Ag₂Al₂Se₃S (space group C2, #5)
functional: DFT (r2SCAN)
sulfur electric field gradient (Vzz): -5.27 ×10²¹ V/m²
asymmetry parameter of the electric field gradient at S: 0.64
S quadrupolar coupling constant CQ (absolute value): 8.84 MHz
highest zero-field quadrupole resonance frequency of the S nuclei: 4.72 MHz

Ir₂ZrIn (space group Pmmm, #47)
functional: DFT (r2SCAN)
PDOS(EF) of iridium 5d orbitals per eV per atom of Ir: 0.22
PDOS(EF) of zirconium 4d orbitals per eV per atom of Zr: 0.26
PDOS(EF) of indium 5s orbitals per eV per atom of In: 0.029
PDOS(EF) of indium 5p orbitals per eV per atom of In: 0.14

BaRuIrO₆ (space group P312, #149)
functional: DFT (r2SCAN)
pressure derivative of the highest mode frequency: 4.7 cm-1/GPa
Gruneisen parameter of the highest phonon mode: 0.61
lowest Grüneisen parameter among modes from 50 cm-1 upward: -0.17
bulk modulus B: 85 GPa

La₉Al₃N₂ (space group P3̄m1, #164)
functional: DFT (r2SCAN)
nitrogen electric field gradient (Vzz): 0.00 ×10²¹ V/m²

Ni4Cu7Zn (space group P-1)
functional: DFT (r2SCAN)
closest Cu–Cu contact distance: 2.47 Å
NN Ni–Cu separation: 2.48 Å
closest Ni–Ni contact distance: 2.49 Å
NN Ni–Zn separation: 2.50 Å

hafnium silicate (HfSiO₄) (space group F4̄3m, #216)
functional: DD-RSH-CAM
calculated direct band gap: 9.513 eV

ScCu₄In (110) (space group F4̄3m, #216), half a layer of Cu termination above ScCu₂In
functional: DFT (r2SCAN)
work function: 4.3 eV

Y₂AgSi₃ (space group Imm2, #44)
functional: DFT (r2SCAN)
formation energy per atom: -0.7 eV per atom

CaLaAgTe₃ (space group P2₁/m, #11), La on the Ca site
functional: r2SCAN+rVV10 with HSE06 band edges
(1+/0) thermodynamic transition level above the valence band edge: 1.23 eV
donor ionization energy (1+/0): 0.02 eV

Mg₂AsCl (space group P4/mmm, #123)
functional: PET-MAD-S 1.6 (machine-learned potential)
formation energy per atom: -1.1 eV per atom

LuWO₄Cl (space group P1̄, #2)
functional: DFT (r2SCAN)
r²SCAN bandgap excluding SOC: 3.87 eV

Mn₄ZnSiC₂ (space group P6̄m2, #187)
functional: DFT (r2SCAN)
K0: 169 GPa